First-principles data

hexagonal CsBC in P-6m2 / DFT (LDA) / density of states within about 0.2 eV of the Fermi level: 0.089 states/eV per atom
Sn2SeS in P21/m / r²SCAN+rVV10 and r²SCAN / mean longitudinal polar phonon: 26 meV
monoclinic KVBrCl<sub>4</sub> in C2/m / r²SCAN+U+rVV10 / volume: 27.9 Å³ per atom
1L-WS<sub>2</sub> supported on Ir(100) / r²SCAN+rVV10 / unrelaxed work of separation: 1.638 J/m² / spacing: 2.259 Å / work function of the contact: 5.758 eV / change of vacuum level on adding the sheet: -1.049 eV
rhombohedral Zn<sub>7</sub>Se<sub>5</sub>Te<sub>2</sub> in R3m / MACE-MPA-0 (machine-learned potential) / volume: 25.4 Å³ per atom
tetragonal Au<sub>6</sub>ZnBi in P4/mmm / DFT (r2SCAN) / electrons per atom (filled shells, Au 5d): 9.8 / band centre from the Fermi level (filled shells, Au 5d): -4.47 eV / electrons per atom (filled shells, Zn 3d): 10 / band centre from the Fermi level (filled shells, Zn 3d): -7.81 eV / electrons per atom (filled shells, Bi 6s): 1.9 / band centre from the Fermi level (filled shells, Bi 6s): -11.02 eV
tetragonal MnGaTaO<sub>6</sub> in P4<sub>2</sub>nm, at 300 K / r²SCAN+U / lattice thermal conductivity within one 100 nm grain (a): 6.2 W/(m K) / lattice thermal conductivity within one 100 nm grain (b): 6.2 W/(m K) / lattice thermal conductivity within one 100 nm grain (c): 5.5 W/(m K)
orthorhombic MnFe<sub>2</sub>Sn<sub>3</sub> in Cmmm / DFT (r2SCAN) / calculated band gap: 0.00 eV
α-Y<sub>2</sub>Si<sub>2</sub>O<sub>7</sub>, electrons in the conduction band / HSE06+SOC / Seebeck coefficient at 300 K (doping 1e+18 per cm³): -420 μV/K / Seebeck coefficient at 300 K (doping 1e+19 per cm³): -230 μV/K / Seebeck coefficient at 300 K (doping 1e+20 per cm³): -82 μV/K
LaPt2ZnSi2 in P-3m1 / MACE-MPA-0 (machine-learned potential) / lowest optical phonon at the zone centre (negative if imaginary): 60.99 cm⁻¹
Hf2MoN3 in Immm / SG4 / volume: 10.8 Å³ per atom
monoclinic NiCu<sub>4</sub>Zn in C2/m / DFT (r2SCAN) / quadrupole coupling size (Zn): 5.86 MHz / highest NQR line (Zn): 1.76 MHz
cubic MgZrNi<sub>4</sub> in F-43m / DFT (r2SCAN) / volume: 13.1 Å³ per atom
tetragonal HfPt<sub>2</sub>In in P4/mmm / SOGGA / lowest optical phonon at the zone centre (negative if imaginary): 65.34 cm⁻¹
amorphous Al<sub>0.5</sub>Ge<sub>0.5</sub>O<sub>1.5</sub>N<sub>0.17</sub>/GaN interface / r²SCAN with hybrid band edges (remark: a learned potential made the glass) / hole barrier: 1.073 eV
K4SI2 in I4/mmm / hybrid DFT (HSE06) / calculated least direct gap: 2.49 eV / calculated band gap with spin-orbit coupling: 2.45 eV / calculated least direct gap with spin-orbit coupling: 2.45 eV
Cs3SnPS7 in P-1 / r²SCAN+rVV10 / mean Bader basin volume (Cs): 37.8 Å³ / mean Bader basin volume (Sn): 17.6 Å³ / mean Bader basin volume (P): 10.1 Å³ / mean Bader basin volume (S): 32.6 Å³
tetragonal Y<sub>2</sub>InSn in P4/mmm / DFT (r2SCAN) / electrons per atom (filled shells, Y 4d): 2.1 / band centre from the Fermi level (filled shells, Y 4d): -2.00 eV / electrons per atom (filled shells, In 5s): 1.2 / band centre from the Fermi level (filled shells, In 5s): -5.65 eV / electrons per atom (filled shells, In 5p): 2.2 / band centre from the Fermi level (filled shells, In 5p): -2.31 eV
orthorhombic MnGaO<sub>3</sub> in Cmcm / r²SCAN+U / calculated least direct gap: 1.58 eV
triclinic Ti<sub>4</sub>TaBi in P-1 / DFT (r2SCAN) / plasma frequency: 2.03 eV / rms Fermi velocity: 2.11 ×10⁵ m/s / resistivity times mean free path: 27.4 ×10⁻¹⁶ Ω m² / lowest plasma frequency: 1.73 eV / highest plasma frequency: 2.38 eV / resistivity times mean free path along best axis: 20.7 ×10⁻¹⁶ Ω m²
tetragonal Pt<sub>2</sub>HfGe<sub>2</sub> in I4/mmm / hybrid DFT (HSE06) / calculated band gap: 0.00 eV
monoclinic Rb<sub>2</sub>TcBr<sub>4</sub>F<sub>2</sub> in C2/m / r²SCAN+rVV10 / volume: 27.8 Å³ per atom
tetragonal Li<sub>3</sub>Ba<sub>2</sub>MgBi<sub>4</sub> in P-4m2 / r²SCAN+rVV10 / interband ε2 (3 eV): 17 / interband ε2 (5 eV): 5.7
BaAgP in P213 / r²SCAN+rVV10 / energy above hull: 58 meV/atom / cohesive energy: 3.81 eV/atom / density: 5.77 g/cm³
FrBiO3 in R-3 / hybrid DFT (HSE06) / calculated least direct gap: 2.38 eV / calculated band gap with spin-orbit coupling: 2.30 eV / calculated least direct gap with spin-orbit coupling: 2.31 eV
tetragonal SrCaMg<sub>30</sub>O<sub>32</sub> in P4/mmm / r²SCAN shifted to the HSE06 gap / onset of direct absorption at 1 per μm: 6.20 eV / calculated onset above band gap: 0.01 eV / onset of direct absorption at 10 per μm: 6.80 eV / direct absorption at 589 nm: 0.00 per μm / efficiency of an ideal solar cell 0.5 μm thick by direct absorption: 0.0 %
rhombohedral Ba<sub>2</sub>MgB<sub>6</sub>O<sub>12</sub> in R-3, free holes / HSE06+SOC / highest power factor over relaxation time (300 K): 17 ×10¹⁰ W/(m K² s) / highest power factor over relaxation time (600 K): 20 ×10¹⁰ W/(m K² s) / highest power factor over relaxation time (900 K): 20 ×10¹⁰ W/(m K² s)
cubic TaRuFe<sub>4</sub> in F-43m / DFT (PBEsol) / density of states within about 0.2 eV of the Fermi level: 1.274 states/eV per atom / spin polarisation near the Fermi level: -3.97 % / shear modulus (Hill average): 126.7 GPa / Young's modulus (Hill average): 323.6 GPa / elastic constant C11: 377.0 GPa / elastic constant C12: 173.8 GPa
tetragonal Ca<sub>3</sub>Mg<sub>2</sub>Ag in P4/mmm / DFT (r2SCAN) / shear modulus: 13.5 GPa / Young's modulus: 35.2 GPa / Poisson ratio: 0.30 / density: 2.63 g/cm³ / hydrostatic bulk modulus: 29.6 GPa / universal anisotropy index: 2.3
tetragonal La<sub>2</sub>ScPt<sub>4</sub>Zn<sub>3</sub> in P-4m2 / DFT (r2SCAN) / field gradient Vzz (La): 2.44 ×10²¹ V/m² / quadrupole coupling size (La): 12.2 MHz / highest NQR line (La): 2.60 MHz / field gradient Vzz (Sc): 0.93 ×10²¹ V/m² / field gradient's asymmetry (Sc): 0.00
orthorhombic Ta<sub>4</sub>Pd in Fmmm / SCAN / density of states within about 0.2 eV of the Fermi level: 1.050 states/eV per atom
Sr2CdNpO6 in P21/c / DFT (r2SCAN) / energy above hull: 0.0 meV/atom / cohesive energy: 5.49 eV/atom / density: 6.96 g/cm³ / formation energy with spin-orbit coupling: -2.913 eV/atom